GFN1-xTB (tight binding) run on Ge3 Sn1 (space group Cm) finished: volume of the conventional unit cell = 416.5 Å³, number of formula units Z = 4
DFT (PBE) run on BAlAsSb (space group R3m) finished: volume of the conventional unit cell (hexagonal axes) = 258.8 Å³, number of atoms in the cell = 12
r2SCAN meta-GGA run on GaTa3N6 (space group P1) finished: volume of the conventional unit cell (80 atoms) = 997.6 Å³
r2SCAN meta-GGA run on FePd6Zn5 (space group C2/m) finished: volume of the conventional unit cell = 334.3 Å³, number of atoms in the cell = 24